First-principles data

- MnCa$_{2}$SbO$_{6}$ [P2$_{1}$/m], neutral Ca vacancy, site 2e at 0.51 0.25 0.04, Ca-rich: r2SCAN+U ΔM$_{tot}$ 2 μB
- cadmium oxide (CdO) [R3m], neutral O vacancy, site 3a at 0 0 0.53, O-rich: r2SCAN meta-GGA ΔM$_{tot}$ 0.0 μB
- indium tungsten oxide (InWO$_{4}$) [Cmmm], neutral In vacancy, In-rich: r2SCAN+U ΔM$_{tot}$ -3 μB
- scheelite-type ZrGeO$_{4}$, neutral Ge vacancy, Ge-rich: r2SCAN meta-GGA ΔM$_{tot}$ 0.0 μB
- Sr2CoTeO6 [P21/c], neutral Sr vacancy, Sr-rich: r2SCAN+U ΔM$_{tot}$ 0.0 μB
- Ag2ZnSiO4 [Pc], neutral Si vacancy, Si-rich: r2SCAN meta-GGA ΔM$_{tot}$ 0.0 μB
- barium molybdenum oxide (Ba$_{5}$Mo$_{2}$O$_{10}$) [Cc], neutral O vacancy, site 4a at 0.43 0.43 0.36, O-rich: r2SCAN+U ΔM$_{tot}$ 0.0 μB
- GaMg$_{2}$PN$_{4}$ [Pmn2$_{1}$], neutral Ga vacancy, Ga-rich: r2SCAN meta-GGA ΔM$_{tot}$ 3 μB
- orthorhombic GeS$_{2}$, neutral Ge vacancy, site 16b at 0.12 0.11 0.27, Ge-rich: r2SCAN+rVV10 ΔM$_{tot}$ 0.0 μB
- SrV2O6 [Pnma], neutral Sr vacancy, Sr-rich: r2SCAN meta-GGA ΔM$_{tot}$ 0.0 μB
- wurtz-stannite CdAg$_{2}$SiS$_{4}$, neutral Si vacancy, Si-rich: r2SCAN meta-GGA ΔM$_{tot}$ 0.0 μB